| Crystal | Space group | Case | Method | Result |
|---|---|---|---|---|
| Cu3TaS2Te2 | Cmm2 | - | PBEsol | lowest q = 0 optical phonon frequency ν<sub>opt</sub> (minus sign if imaginary) 68.10 cm^-1; mean electronic dielectric constant ε<sub>∞</sub> 8.348; zero-frequency electronic refractive index (directional average) 2.889 |
| ordered Mg<sub>0.25</sub>Cd<sub>0.75</sub>S | P3m1 | - | r2SCAN | lowest q = 0 optical phonon frequency ν<sub>opt</sub> (minus sign if imaginary) 35.76 cm^-1; average lattice thermal conductivity at 300 K 10.29 W/m·K; basal-plane (⊥ c) lattice thermal conductivity at T = 300 K 11.63 W/m·K; average lattice thermal conductivity of the isotopically pure crystal at 300 K 10.69 W/m·K |
| CaTlSCl | R3m | - | r2SCAN+rVV10 | lowest q = 0 optical phonon frequency ν<sub>opt</sub> (minus sign if imaginary) 61.93 cm^-1 |
| SnNb<sub>2</sub>O<sub>6</sub> | C2/c | - | PBEsol | lowest q = 0 optical phonon frequency ν<sub>opt</sub> (minus sign if imaginary) 62.43 cm^-1; mean electronic dielectric constant ε<sub>∞</sub> 6.983; zero-frequency electronic refractive index (directional average) 2.643 |
| NaBC | P6<sub>3</sub>/mmc | +3% isotropic strain within the (0001) plane | LDA | lowest q = 0 optical phonon frequency ν<sub>opt</sub> (minus sign if imaginary) 159.7 cm^-1; mean electronic dielectric constant ε<sub>∞</sub> 9.058; zero-frequency electronic refractive index (directional average) 3.010 |
| cubic antiperovskite Sr3SiO | Pm-3m | - | BEEF-vdW | lowest q = 0 optical phonon frequency ν<sub>opt</sub> (minus sign if imaginary) 68.46 cm^-1 |
| LiIrO<sub>2</sub> | P-3m1 | - | r2SCAN+D3(BJ)-ATM | lowest q = 0 optical phonon frequency ν<sub>opt</sub> (minus sign if imaginary) -171.8 cm^-1; mean electronic dielectric constant ε<sub>∞</sub> 5.582; zero-frequency electronic refractive index (directional average) 2.362; birefringence Δn (n<sub>e</sub> − n<sub>o</sub>) -0.582 |
| AgSn2 | Fm-3m | +0.8% biaxial strain in the (111) plane | vdW-DF | lowest q = 0 optical phonon frequency ν<sub>opt</sub> (minus sign if imaginary) 64.60 cm^-1 |